Simulation summary

Within r2SCAN, Sc₆BiAs₂S₃ [C2/m] is found to have an unscreened free-carrier plasma energy ħω_p of 3.44 eV, a lowest of the three principal unscreened plasma energies of 2.77 eV, a lowest plasmon frequency of 17.92 eV, a solar absorptance α_s (opaque) of 57 %, a light transmittance τ_v of a 10 nm layer of 45 % and a width of the hyperbolic frequency range of 0.00 eV.
La₂RhPt₃Sn₄ [P-4m2] was studied in r2SCAN, where its unscreened free-carrier plasma energy ħω_p equals 3.86 eV, its lowest of the three principal unscreened plasma energies equals 1.98 eV, its lowest plasmon frequency equals 12.46 eV, its plasmonic FOM (−Re ε/Im ε) at 633 nm equals 0.05, its solar absorptance α_s (opaque) equals 44 % and its light transmittance τ_v of a 10 nm layer equals 32 %.
La₄Bi₂Te [I-42d] was studied in r²SCAN+rVV10, where its unscreened free-carrier plasma energy ħω_p equals 1.69 eV, its lowest plasmon frequency equals 11.40 eV, its solar absorptance α_s (opaque) equals 54 %, its light transmittance τ_v of a 10 nm layer equals 51 %, its width of the hyperbolic frequency range equals 0.00 eV and its ⟨ε_2^inter⟩ (800–2500 nm) equals 30.
Within r2SCAN, Nb₂W₆Mo₃ [C2/m] is found to have an unscreened free-carrier plasma energy ħω_p of 6.52 eV, a lowest of the three principal unscreened plasma energies of 5.93 eV, a lowest plasmon frequency of 15.35 eV, a plasmonic FOM (−Re ε/Im ε) at 633 nm of 0.09, a solar absorptance α_s (opaque) of 35 % and a light transmittance τ_v of a 10 nm layer of 17 %.
Within r2SCAN, BaPtZn₃ [Cmcm] is found to have an unscreened free-carrier plasma energy ħω_p of 3.80 eV, a lowest of the three principal unscreened plasma energies of 2.47 eV, a lowest plasmon frequency of 10.17 eV, a plasmonic FOM (−Re ε/Im ε) at 633 nm of 0.75, a solar absorptance α_s (opaque) of 38 % and a light transmittance τ_v of a 10 nm layer of 41 %.
Within r2SCAN, CoNiPd6 [P4/mmm] is found to have an unscreened free-carrier plasma energy ħω_p of 5.95 eV, a lowest of the three principal unscreened plasma energies of 5.84 eV, a lowest plasmon frequency of 7.72 eV, a plasmonic FOM (−Re ε/Im ε) at 633 nm of 0.77, a solar absorptance α_s (opaque) of 27 % and a light transmittance τ_v of a 10 nm layer of 22 %.
Ca2In4Sn3 [C2/m] was studied in r2SCAN, where its unscreened free-carrier plasma energy ħω_p equals 5.44 eV, its lowest of the three principal unscreened plasma energies equals 4.15 eV, its lowest plasmon frequency equals 11.84 eV, its plasmonic FOM (−Re ε/Im ε) at 633 nm equals 0.93, its solar absorptance α_s (opaque) equals 23 % and its light transmittance τ_v of a 10 nm layer equals 17 %.
Within r2SCAN, Pt6ZnIn [P4/mmm] is found to have an unscreened free-carrier plasma energy ħω_p of 5.58 eV, a lowest of the three principal unscreened plasma energies of 5.43 eV, a lowest plasmon frequency of 23.25 eV, a solar absorptance α_s (opaque) of 35 %, a light transmittance τ_v of a 10 nm layer of 13 % and a width of the hyperbolic frequency range of 0.00 eV.
MoRhPt2 [I-4m2] was studied in r2SCAN, where its unscreened free-carrier plasma energy ħω_p equals 5.35 eV, its lowest of the three principal unscreened plasma energies equals 4.96 eV, its plasmonic FOM (−Re ε/Im ε) at 633 nm equals 0.08, its solar absorptance α_s (opaque) equals 31 %, its light transmittance τ_v of a 10 nm layer equals 7 % and its width of the hyperbolic frequency range equals 0.00 eV.
Pd₂AuGa [Fmmm] was studied in r2SCAN, where its unscreened free-carrier plasma energy ħω_p equals 2.99 eV, its lowest of the three principal unscreened plasma energies equals 2.49 eV, its plasmonic FOM (−Re ε/Im ε) at 633 nm equals 0.24, its solar absorptance α_s (opaque) equals 37 %, its light transmittance τ_v of a 10 nm layer equals 20 % and its width of the hyperbolic frequency range equals 0.00 eV.
Within r2SCAN, MnNiRuZn [P4mm] is found to have an unscreened free-carrier plasma energy ħω_p of 3.90 eV, a lowest of the three principal unscreened plasma energies of 2.95 eV, a lowest plasmon frequency of 13.24 eV, a solar absorptance α_s (opaque) of 41 %, a light transmittance τ_v of a 10 nm layer of 17 % and a width of the hyperbolic frequency range of 0.00 eV.
Within r2SCAN, MnPdAuAl [F-43m] is found to have an unscreened free-carrier plasma energy ħω_p of 7.40 eV, a lowest plasmon frequency of 12.81 eV, a plasmonic FOM (−Re ε/Im ε) at 633 nm of 2.1, a solar absorptance α_s (opaque) of 29 %, a light transmittance τ_v of a 10 nm layer of 58 % and a ⟨ε_2^inter⟩ (800–2500 nm) of 17.